Calculated properties

compound, space group, case, theory, remark, result
InGeNbO₆, "P4₂nm, no. 102", -, r²SCAN, signs depend on the cell's orientation, ions' part of the Pockels coefficient (r33) 4.27 pm/V; ions' part of the Pockels coefficient (r51) -0.63 pm/V; ions' part of the Pockels coefficient (r13) 0.41 pm/V
Hf₂Mn₃Ga, "R3̄m, no. 166", "(0001) biaxial strain, ε∥ = +1%, ε⊥ = 0", r²SCAN, -, mean distance to the nearest neighbour 2.612 Å; shortest distance from Hf to its first shell of neighbours 2.879 Å; longest distance from Hf to its first shell of neighbours 3.082 Å
K₆BrCl₅, "C2/m, no. 12", -, r²SCAN+rVV10, -, mean Bader charge (K) 0.85 e; mean Bader charge (Br) -0.82 e; mean Bader charge (Cl) -0.85 e
Rh₂WO₆, "P4₂/mnm, no. 136", mobile electrons, r²SCAN + SOC, "The undoped crystal's own electrons and holes change the coefficient by 10 μV/K or more up to 10¹⁹ per cm³ at 300 K, up to 10²⁰ at 600 K and up to 10²⁰ at 900 K, and the second set's often at heavier doping and lower temperature too. Those values hang on the gap, and on giving electrons and holes the same relaxation time. r2SCAN usually makes a gap too narrow. HSE06 gives these bands a gap of 1.21 eV", "highest power factor over relaxation time (with a coefficient of at least 100 microvolt per K, 600 K) 14 ×10¹⁰ W/(m K² s)"
MoSe1.273Te0.727, R3m, random alloy, HSE, -, "gaps to the conduction edge at other points (near k = (0.33, 0.33, 0.25)) 1.49 eV"
BaAg2GeTe3Se, P1, -, r²SCAN+rVV10, -, vibrational free energy (50 K) 16 meV/atom; vibrational free energy (100 K) 7 meV/atom; vibrational free energy (200 K) -27 meV/atom; vibrational free energy (298 K) -72 meV/atom; vibrational free energy (600 K) -255 meV/atom; vibrational free energy (1000 K) -558 meV/atom
La₆CoGe₂S₁₄, "P3, no. 143", -, r²SCAN, -, "electrons per atom (filled shells, La 5d) 1.7; electrons per atom (filled shells, La 4f) 0.2; band centre from the valence band top (filled shells, La 4f) -1.57 eV; electrons per atom (filled shells, Co 3d) 7.4; band centre from the valence band top (filled shells, Co 3d) -2.37 eV; electrons per atom (filled shells, Ge 4s) 1.2"
CaGa₂Si₂O₈, "C2/c, no. 15", -, r²SCAN, -, density 3.45 g/cm³; energy above competing phases 26 meV/atom; cohesive energy 5.81 eV/atom